At the DFT (r2SCAN) level, tetragonal La6Ag3N2 (lanthanum silver nitride) (No. 139) shows a n(N 2p) per atom summed over filled states of 3.8 and a centre of gravity of the occupied N 2p states with respect to the Fermi energy of -3.16 eV.
At the DFT (r2SCAN) level, orthorhombic CaAu4Si (calcium gold silicide) (No. 63) shows a n(Au 5d) per atom summed over filled states of 9.7, a centre of gravity of the occupied Au 5d states with respect to the Fermi energy of -4.78 eV, a n(Si 3p) per atom summed over filled states of 3.3 and a centre of gravity of the occupied Si 3p states with respect to the Fermi energy of -4.17 eV.